Simulation summary

formula  symmetry  method  remark  result
KBe4As3  P4/mmm  DFT (r2SCAN)  -  conventional cell volume 139.5 Å³; number of atoms in the cell 8; volume per atom 17.43 Å³
GaAlSe3  Cc  RPBE+D3  -  conventional cell volume 504.2 Å³; number of atoms in the cell 20; volume per atom 25.21 Å³
W2Co  Fmmm  DFT (PBEsol)  -  conventional cell volume 165.3 Å³; number of formula units Z 4; volume per atom 13.78 Å³
VGa3  Pm-3n  MACE-MPA-0 (machine-learned potential)  not the ground state  conventional cell volume (Z = 2) 124.5 Å³